Calculated properties

r2SCAN+U predicts that Ti2SnTaO8 in Cmmm, orthorhombic has an elastic constant (C44) of 116 GPa, an elastic constant (C55) of 110 GPa and an elastic constant (C66) of 50.1 GPa.
DFT (r2SCAN) predicts that MgPt5Si in P4/mmm, tetragonal has an elastic constant (C11) of 305 GPa, an elastic constant (C12) of 192 GPa, an elastic constant (C13) of 153 GPa, an elastic constant (C33) of 301 GPa, an elastic constant (C44) of 84.4 GPa and an elastic constant (C66) of 134 GPa.
DFT (r2SCAN) predicts that Ti2MoC2 in C2/m, monoclinic has an elastic constant (C11) of 373 GPa, an elastic constant (C12) of 83.8 GPa, an elastic constant (C13) of 159 GPa, an elastic constant (C22) of 366 GPa, an elastic constant (C23) of 137 GPa and an elastic constant (C33) of 411 GPa.
DFT (r2SCAN) predicts that ZrMoO5 in C2/c has an elastic constant (C11) of 168 GPa, an elastic constant (C12) of 21.6 GPa, an elastic constant (C13) of 69.5 GPa, an elastic constant (C22) of 17.7 GPa, an elastic constant (C23) of 3.9 GPa and an elastic constant (C33) of 155 GPa.